r²SCAN run on TaVRh6 (P4/mmm) finished: states at Fermi level with spin-orbit coupling = 0.47 per eV per atom, cohesive energy with spin-orbit coupling = 5.98 eV/atom
r²SCAN run on Mn7Hf2 (C2/m) finished: states at Fermi level with spin-orbit coupling = 0.80 per eV per atom, cohesive energy with spin-orbit coupling = 3.92 eV/atom
r²SCAN run on IrNpCu2O8 (Cmmm) finished: states at Fermi level with spin-orbit coupling = 0.40 per eV per atom
r²SCAN run on CuAm3GeS7 (P63) finished: states at Fermi level with spin-orbit coupling = 0.59 per eV per atom